Calculated properties

r²SCAN+rVV10 run on CuI2Cl (P2_1/m, no. 11) finished: electron mass (along b) = 1.0 m_e, electron mass (at 13° from [101]) = 2.7 m_e, electron mass (along [10−1]) = 6.7 m_e
r2SCAN meta-GGA run on W31Ga (Fm-3m, no. 225), (331) surface finished: surface energy = 3.68 J/m2
r2SCAN meta-GGA run on MoNi3Pd3 (P63/m) finished: plasma frequency = 2.20 eV, rms Fermi velocity = 2.14 ×10⁵ m/s, resistivity times mean free path = 24.2 ×10⁻¹⁶ Ω m², lowest plasma frequency = 2.13 eV, highest plasma frequency = 2.33 eV, resistivity times mean free path along best axis = 22.0 ×10⁻¹⁶ Ω m²
r2SCAN meta-GGA run on YCu2O4 (I4_1/a, no. 88) finished: highest phonon frequency = 655 cm-1, mean phonon frequency = 352 cm-1, Debye temperature of the mean phonon frequency = 675 K, widest phonon gap = 0 cm-1, zero point energy = 65.4 meV/atom, isochoric specific heat at 298 K = 0.482 J/(g K)
HSE06 hybrid DFT run on Rb2PuI2Cl4 (C2/m, no. 12) finished: theoretical band gap = 2.02 eV
r2SCAN meta-GGA run on TiRhIrZn (F-43m, no. 216) finished: electrons per atom (filled shells, Ti 3d) = 2.8, band centre from the Fermi level (filled shells, Ti 3d) = -3.12 eV, electrons per atom (filled shells, Rh 4d) = 8.4, band centre from the Fermi level (filled shells, Rh 4d) = -3.25 eV, electrons per atom (filled shells, Ir 5d) = 8.2, band centre from the Fermi level (filled shells, Ir 5d) = -3.41 eV
r2SCAN meta-GGA run on FePd12Ag3 (P4/mmm) finished: states at the Fermi level = 0.93 per eV per atom
r²SCAN+rVV10 run on BaAgNbS4 (P21/m) finished: elastic constant (C11) = 74.8 GPa, elastic constant (C12) = 19.2 GPa, elastic constant (C13) = 33.5 GPa, elastic constant (C22) = 33.1 GPa, elastic constant (C23) = 14.5 GPa, elastic constant (C33) = 74.4 GPa
r2SCAN meta-GGA run on Pd2SnTe (P-6m2, no. 187) finished: shear modulus = 32.3 GPa, Young's modulus = 88.0 GPa, Poisson ratio = 0.36, density = 9.11 g/cm³, hydrostatic bulk modulus = 107 GPa, universal anisotropy index = 0.62
r2SCAN meta-GGA run on BaAg2Hg2O4 (P4/nbm, no. 125) finished: electronic permittivity = 5.48, ionic permittivity = 4.45, refractive index = 2.34, birefringence = 0.166, reflectance below the gap = 0.161, electronic polarisability = 23.6 Å³ per formula unit
GFN1-xTB (tight binding) run on PtNb2S4Se2 (C2/m, no. 12), -2.4% biaxial strain in the (010) plane finished: theoretical band gap = 0.00 eV
r2SCAN meta-GGA run on BaCdPF (P4/nmm, no. 129) finished: volume = 22.5 Å³/atom